DFT results

Compound	Symmetry	Method	Remark	Peak forward tunneling current density [log₁₀ of A/cm²]
Mg2SSe	P-4m2, #115	Kwant, on bands from HSE06 with spin-orbit coupling	or less	-6